DFT results

HSE06+SOC run on diaspore (aluminium oxide hydroxide), positive charge carriers (holes) finished: S at carrier concentration 1e+18 cm⁻³ and T = 300 K = 641 uV/K, S at carrier concentration 1e+19 cm⁻³ and T = 300 K = 444 uV/K, S at carrier concentration 1e+20 cm⁻³ and T = 300 K = 250 uV/K, S at carrier concentration 1e+21 cm⁻³ and T = 300 K = 91 uV/K
r2SCAN meta-GGA run on cubic Co4SnS8 (F-43m) finished: maximum phonon wavenumber = 432 cm^-1, ⟨ωph⟩ = 263 cm^-1, Debye temp. (from avg. phonon frequency) = 504 K, largest frequency gap in the phonon band structure = 28 cm^-1, phonon zero-point energy EZP = 48.9 meV per atom, cv at 298 K = 0.459 J/(g K)
r2SCAN meta-GGA run on Sc2FeSnSi (C2/m) finished: stiffness matrix element C44 = 53.8 GPa, stiffness matrix element C55 = 57.3 GPa, stiffness matrix element C66 = 64.6 GPa, stiffness matrix element C15 = -3.4 GPa, stiffness matrix element C25 = 1.8 GPa, stiffness matrix element C35 = 2.1 GPa
a thermal average over PBEsol's bands (fitted to HSE06's) run on trigonal CaMg5P4 (P-3m1) finished: electron conductivity mass m*c from the HSE06 band structure = 0.443 m₀, m*h,cond (HSE06 bands) = 0.426 m₀
r2SCAN meta-GGA run on monoclinic Cs2CdSnTeSe3 (P21) finished: volume per atom = 35.8 Å^3/atom
r²SCAN+rVV10 with HSE06 band edges run on monolayer PbI2 contacted by Ti(10-10) (remark: the sheet didn't stay whole; this method failed a lab check: a barrier's change between two contacts, against spectra) finished: ΦBp = 1.885 eV
r2SCAN meta-GGA run on Ga(IO3)3 (P63) finished: net spin moment = 0.00 μB/atom
r2SCAN meta-GGA run on tetragonal Ba3LaB24(100) surface (P4/mmm), Ba3La-terminated, with 4 B beneath finished: workfunction = 1.75 eV
r²SCAN+rVV10 run on film of monoclinic ZrS3(001) on cubic ScNiSb(110), coincidence cell 2 finished: work of separation W_sep = 0.963 J m-2, shortest film–substrate distance = 2.23 Å, interface dipole = 0.629 eV
r2SCAN meta-GGA run on orthorhombic Hf2ZrIrN (Cmcm) finished: interband contribution to ε2 at 0.5 eV = 50, interband contribution to ε2 at 0.75 eV = 39, interband contribution to ε2 at 1 eV = 30, interband contribution to ε2 at 1.25 eV = 25, interband contribution to ε2 at 1.5 eV = 26, interband contribution to ε2 at 2 eV = 17
r²SCAN+U run on NpF3 (P63/mmc) finished: net spin moment = 1.00 μB/atom
r2SCAN meta-GGA run on CaGa2Si2As2 (R-3m), (01-15) surface finished: workfunction = 4.05 eV